Simulation summary

Calculations on Fe on the Cu site in orthorhombic CuBi$_{2}$KS$_{4}$ (Cmc2$_{1}$) with r²SCAN with HSE06 band edges (remark: further charges may be stable) yield a zero-phonon line for hole capture in charge state +1 of 0.87 eV, a relaxation energy for hole capture in charge state +1 of 0.36 eV, a mean phonon energy of the q → q + 1 hole-capture transition with q = +1 of 25 meV, a lower limit on the Huang–Rhys factor for hole capture by a center of charge +1 of 14.8, a classical barrier height E$_{b}$ for nonradiative h⁺ capture at q = +1 of 0.17 eV and a PL band maximum ħω_max for radiative capture of a VBM hole in charge state +1 of 0.51 eV.

Calculations on Ga vacancy in luzonite Ga3AlAs4 (P-43m) with r²SCAN with HSE06 band edges (remark: further charges may be stable) yield a zero-phonon energy for electron capture at a centre of charge -1 of 0.98 eV, a Franck–Condon shift for electron capture at charge -1 of 0.21 eV, an average vibrational quantum for electron capture by a centre of charge -1 of 22 meV, a Huang–Rhys factor (lower bound) for electron capture in the -1 charge state of 9.6, a classical barrier for nonradiative electron capture in the -1 charge state of 0.68 eV and a free-to-bound emission peak (radiative electron capture, initial q = -1) of 0.76 eV.

Calculations on Co on the Ti site in monoclinic Ti$_{3}$Ca$_{2}$O$_{8}$ (C2/m) (Wyck. 2a, frac. coords. 0 0 0) with r²SCAN with HSE06 band edges (remark: further charges may be stable) yield a zero-phonon energy for electron capture at a centre of charge 0 of 2.29 eV, a Franck–Condon shift for electron capture at charge 0 of 0.77 eV, an average vibrational quantum for electron capture by a centre of charge 0 of 75 meV, a Huang–Rhys factor (lower bound) for electron capture in the 0 charge state of 10.3, a classical barrier for nonradiative electron capture in the 0 charge state of 0.75 eV and a free-to-bound emission peak (radiative electron capture, initial q = 0) of 1.52 eV.

With r²SCAN with HSE06 band edges, we obtain for Nb on the Ti site in tetragonal Sn$_{2}$TiO$_{4}$ (P4$_{2}$/mbc) a zero-phonon line for hole capture in charge state 0 of 1.35 eV, a relaxation energy for hole capture in charge state 0 of 0.76 eV, a mean phonon energy of the q → q + 1 hole-capture transition with q = 0 of 68 meV and a lower limit on the Huang–Rhys factor for hole capture by a center of charge 0 of 11.2.

Calculations on V on Ga's site in BaSr2GaO4F (I4/mcm) with r²SCAN with HSE06 band edges (remark: further charges may be stable) yield a zero-phonon energy for electron capture at a centre of charge +2 of 2.97 eV, a Franck–Condon shift for electron capture at charge +2 of 1.18 eV, an average vibrational quantum for electron capture by a centre of charge +2 of 84 meV, a Huang–Rhys factor (lower bound) for electron capture in the +2 charge state of 14.1, a classical barrier for nonradiative electron capture in the +2 charge state of 0.67 eV and a free-to-bound emission peak (radiative electron capture, initial q = +2) of 1.79 eV.

With r²SCAN with HSE06 band edges, we obtain for a H interstitial in tetragonal Cu$_{2}$SrO$_{4}$ (I4$_{1}$/a) a zero-phonon line for hole capture in charge state 0 of 1.68 eV, a relaxation energy for hole capture in charge state 0 of 0.13 eV, a PL band maximum ħω_max for radiative capture of a VBM hole in charge state 0 of 1.55 eV and an emission linewidth at room temperature for hole capture by the 0 charge state of 0.20 eV.

With r²SCAN with HSE06 band edges, we obtain for interstitial O in SrGa2O4 (P21/c) a zero-phonon line for hole capture in charge state -1 of 2.99 eV and a relaxation energy for hole capture in charge state -1 of 2.28 eV.

With DD-RSH-CAM, we obtain for Li on the Be site in wurtzite beryllia (P6$_{3}$mc) (remark: further charges may be stable) a zero-phonon energy for electron capture at a centre of charge 0 of 9.29 eV, a Franck–Condon shift for electron capture at charge 0 of 1.79 eV, an average vibrational quantum for electron capture by a centre of charge 0 of 105 meV, a Huang–Rhys factor (lower bound) for electron capture in the 0 charge state of 17.1, a classical barrier for nonradiative electron capture in the 0 charge state of 7.86 eV and a free-to-bound emission peak (radiative electron capture, initial q = 0) of 7.50 eV.